monoclinic Sr2Ir in C2/m, monoclinic was studied in LDA, where its K0 equals 37 GPa. MgIn2N2 in R-3m was studied in r2SCAN, where its K0 equals 115 GPa. Dy2ZrS5 in Pnma was studied in r2SCAN, where its K0 equals 92 GPa. monoclinic CuTaO3 in C2/m, monoclinic was studied in r²SCAN+U, where its K0 equals 79 GPa.